DFT results

r2SCAN+rVV10 run on PtS2Te3Y6 (space group C2/m) finished: interband ε2 (0.5 eV) = 42, interband ε2 (0.75 eV) = 29, interband ε2 (1 eV) = 21, interband ε2 (1.25 eV) = 13, interband ε2 (1.5 eV) = 9.1, interband ε2 (2 eV) = 6.6
r2SCAN+rVV10 run on BaGe2Te4 (space group I4/m) finished: colour CIELAB (L*) = 66, colour CIELAB (a*) = -3, colour CIELAB (b*) = -3, colour CIELAB (C*) = 5
r²SCAN run on ErPdSn (space group P-62m) (remark: 4f levels left out) finished: calculated band gap with spin-orbit coupling = 0.00 eV
r²SCAN run on D022 Pt3V (112) (space group I4/mmm), terminated by Pt3V over Pt3V finished: tensile surface stress averaged over directions = 2.9 N/m
Hartree-Fock+SOC run on LiRhF4 (space group Cmmm), +2.4% uniaxial strain along [010] (remark: without LO-TO splitting) finished: highest zone-center phonon = 609 cm⁻¹
r2SCAN+rVV10 run on Al(111) deposited on TaNi2(110), lattice match 4 finished: work of separation = 3.64 J/m², shortest distance across = 2.31 Å, contact potential = -0.669 eV
Boltzmann equation in r2SCAN, with Be's mass set to 72.6 run on BeCdGe2As4 (space group I-4), temperature: 300, grain: 20, mass of: Be, mass: 72.6 finished: mean lattice thermal conductivity at 300 K by the Boltzmann equation in r2SCAN, with one element's mass changed = 11.36 W/(m K), lattice thermal conductivity in its best direction at 300 K by the Boltzmann equation in r2SCAN, with one element's mass changed = 11.65 W/(m K), lattice thermal conductivity in its worst direction at 300 K by the Boltzmann equation in r2SCAN, with one element's mass changed = 10.80 W/(m K), ratio of the best direction's lattice thermal conductivity to the worst's at 300 K by the Boltzmann equation in r2SCAN, with one element's mass changed = 1.08, mean lattice thermal conductivity with one isotope of each element at 300 K by the Boltzmann equation in r2SCAN, with one element's mass changed = 11.56 W/(m K), mean width of the phonons, as a share of their frequency, at 300 K by the Boltzmann equation in r2SCAN, with one element's mass changed = 0.82 %
r²SCAN run on In3Nb12Ta (space group Pmmm) finished: formation energy = -0.07 eV per atom
r2SCAN+SOC run on AsCuS2 (space group Pnma) (remark: The undoped crystal's own electrons and holes change the coefficient by 10 μV/K or more up to 10¹⁹ per cm³ at 600 K and up to 10²⁰ at 900 K, and the second set's often at heavier doping and lower temperature too. Those values, of which some even have their sign reversed, hang on the gap, and on giving electrons and holes the same relaxation time. r2SCAN usually makes a gap too narrow) finished: undoped conductivity over relaxation time (300 K) = 0.00060 ×10¹⁸ per Ω m s, undoped conductivity over relaxation time (600 K) = 0.16 ×10¹⁸ per Ω m s, undoped conductivity over relaxation time (900 K) = 1.2 ×10¹⁸ per Ω m s
Boltzmann equation in r2SCAN+U run on columbite-type Nb2NiO6 (remark: without scattering by spins) finished: ratio of the best direction's lattice thermal conductivity to the worst's at 300 K by the Boltzmann equation in r2SCAN+U = 1.53, lattice thermal conductivity in its worst direction at 300 K by the Boltzmann equation in r2SCAN+U = 5.59 W/(m K), mean lattice thermal conductivity in r2SCAN+U at 300 K = 6.62 W/(m K)
r2SCAN+rVV10 run on HSSeV (space group R3m) finished: quadrupole coupling size (S) = 5.68 MHz, highest NQR line (S) = 2.84 MHz
r²SCAN run on FePt3Al (space group C2/c) finished: mean Bader charge (Fe) = 0.90 e, mean Bader charge (Pt) = -1.02 e, mean Bader charge (Al) = 2.16 e
r²SCAN run on BiO8SiSrV (space group P3) finished: volume = 13.3 Å³ per atom
CHGNet 0.3.0 (machine-learned potential) run on wurtzite AlN (space group P63mc), +1.12% shear strain between [11-20] and [1-100] finished: energy relative to the unstrained cell = 0.306 meV/atom, shear stress = 0.723 GPa
r2SCAN+rVV10 with HSE06 band edges run on monolayer TiS3 in contact with As(0001) (remark: this method failed a lab check: a barrier's change between two contacts, against spectra) finished: electron barrier = 0.33 eV, hole barrier = 0.786 eV
r2SCAN+rVV10 run on CLaMn (space group P4/nmm) finished: interband ε2 (0.5 eV) = 38, interband ε2 (0.75 eV) = 34, interband ε2 (1 eV) = 30, interband ε2 (1.25 eV) = 26, interband ε2 (1.5 eV) = 22, interband ε2 (2 eV) = 14
PET-MAD-S 1.6 (machine-learned potential) run on CdK2PbRb2SnZn (space group Cm), 1 + 1 superlattice finished: shear modulus (Hill average) = 6.99 GPa, Young's modulus (Hill average) = 17.75 GPa, highest zone-centre vibration of the computed cell = 220.7 cm⁻¹, Poisson's ratio (Hill average) = 0.270, longitudinal speed of sound in a polycrystal = 2.372 km/s, transverse speed of sound in a polycrystal = 1.331 km/s
r²SCAN run on CsF9Pu3 (space group Amm2) finished: magnetisation = 0.65 T
r2SCAN+SOC run on BaH2O14P4Si (space group P-1), hole carriers (remark: The holes are so heavy that they may hop rather than move in bands, which the calculation assumes) finished: highest power factor over relaxation time (300 K) = 9.4 ×10¹⁰ W/(m K² s), highest power factor over relaxation time (600 K) = 9.6 ×10¹⁰ W/(m K² s)
r²SCAN run on Al4MgY (space group P-3m1) finished: mean Bader basin volume (Y) = 17.0 Å³, mean Bader basin volume (Mg) = 7.2 Å³, mean Bader basin volume (Al) = 22.8 Å³
r2SCAN+rVV10 run on NNb4P3 (space group R3m) finished: formation energy = -1.10 eV per atom
r2SCAN+U run on Cl8NaPu2Tl (space group P2/m) finished: electrons per atom (filled shells, Cl 3p) = 5.4, band centre from the valence band top (filled shells, Cl 3p) = -2.52 eV
r²SCAN run on Al4Cu3Y2Zn (space group P-4m2) finished: interband ε2 (3 eV) = 12, interband ε2 (5 eV) = 8.3
r²SCAN run on AlLa2Mg (space group P4/mmm) finished: bulk modulus = 40 GPa